Computed values

SiI4 (space group Pa-3) by r2SCAN+D4 → unit cell volume 1735 Å³, number of formula units Z 8
ordered Sn₀.₂₅Si₀.₇₅C (space group P3m1, no. 156) by PET-OMat-S+D3(BJ) (machine-learned potential) → unit cell volume (8 atoms) 93.08 Å³, volume per atom 11.64 Å³
ordered AlP₀.₅As₀.₅ (space group R3̄m, no. 166) by DFT-PBE → unit cell volume (hexagonal axes, 12 atoms) 209.2 Å³
In₃NAs₂ (space group Imm2, no. 44) by SevenNet-l3i5 (machine-learned potential) → unit cell volume (Z = 2) 285.6 Å³
AlTi₃S₆ (space group P1̄, no. 2) by DFT (r2SCAN) → unit cell volume (10 atoms) 179.2 Å³, volume per atom 17.92 Å³
ordered Hf₀.₅Ti₀.₅Si (space group Cmmm, no. 65) by PET-MAD-S 1.6 (machine-learned potential) → unit cell volume (8 atoms) 127.7 Å³
LBO (LBO) (space group Pna2₁, no. 33) by DFT (LDA) → unit cell volume 308.5 Å³, number of formula units Z 4, volume per atom 8.570 Å³
MgGa₂SiO₆ (space group P6̄m2, no. 187) by MACE-MPA-0+D3(BJ) (machine-learned potential) → unit cell volume (Z = 1) 102.7 Å³
K2Si4O9 (space group P63/m) by B3LYP → unit cell volume (Z = 2) 371.1 Å³
Sr₂NiO₂ClI (space group I4mm, no. 107) by PET-OMat-S (machine-learned potential) (remark: doubtful: it relaxed to a cell whose proportions differ from the given one's by over 8%) → unit cell volume 299.3 Å³, number of atoms in the cell 14, volume per atom 21.38 Å³
SbRh₃ (space group Pm3̄m, no. 221) by rVV10 → unit cell volume (Z = 1) 63.95 Å³
HgGaSbSe (space group R3m, no. 160) by PBEsol+D3(BJ) → unit cell volume (hexagonal axes) 331.8 Å³, number of formula units Z 3